Computed values

Within DFT-HSE06, SmZnPO in R-3m is found to have a HSE06 lattice thermal conductivity in the a direction at room temperature from the phonon BTE of 9.84 W/m-K, a bb component of the lattice thermal conductivity tensor at room temperature (BTE with HSE06 force constants) of 9.84 W/m-K, a lattice thermal conductivity along the c axis at room temperature (BTE, HSE06) of 5.47 W/m-K, a Λ at κ_cum/κL = 0.5 (HSE06 phonon BTE, 300 K) of 71.3 nm, an average isotopically pure lattice thermal conductivity at room temperature (BTE, HSE06) of 8.67 W/m-K and a relative weight of the four-phonon channel in the scattering of phonons that carry heat, from HSE06-based Boltzmann transport at room temperature of 6.2 %.